Computed values

r2SCAN, against HSE06's band edges predicts that a beryllium substitutional on aluminum (Be_Al) in Al₆O₁₂Te [R3̄, #148] has a defect's acceptor level, above the valence-band top of 1.98 eV and a defect's deepest level, from the nearer band edge of 1.98 eV.
r2SCAN+rVV10 gives As₂SnZn [R3m, #160] a band centre from the Fermi level (filled shells, As 4s) of -11.16 eV, an electrons per atom (filled shells, As 4p) of 4.0 and a band centre from the Fermi level (filled shells, As 4p) of -3.19 eV.
r2SCAN gives HfNb₃STe [P4mm, #99] a bulk modulus of 90 GPa.
r2SCAN+rVV10 shifted to the HSE06 gap gives Cl₂IY [C2/m, #12] a refractive index at long wavelengths of 1.86, an electronic permittivity of 3.47, a refractive index at 589 nm of 1.91, a birefringence at long wavelengths of 0.095, a birefringence at 589 nm of 0.113 and a Abbe number of 25.
r2SCAN predicts that AlGaN₂ [R3m, #160] has a density of 4.75 g/cm³, an energy above competing phases of 21 meV/atom and a cohesive energy of 5.12 eV/atom.
r2SCAN predicts that Ag₃As₄MgSr₂ [P4̄m2, #115] has a shear modulus of 24.4 GPa, a Young's modulus of 64.9 GPa, a Poisson ratio of 0.33, a density of 6.05 g/cm³, a hydrostatic bulk modulus of 64.3 GPa and a universal anisotropy index of 0.23.
r2SCAN+D3(BJ) gives Al₃B₅N₅P₃ [Cm, #8] a calculated band gap of 0.98 eV.
r2SCAN+rVV10 gives C5H8Cl3MnNO [P21/c] a largest spin moment within a sphere of 4.23 μB, a mean spin splitting in the top 1 eV of filled states of 0.001 eV, a mean spin splitting in the bottom 1 eV of empty states of 0.002 eV and a best other order less best altermagnet of 0.0 meV per magnetic atom.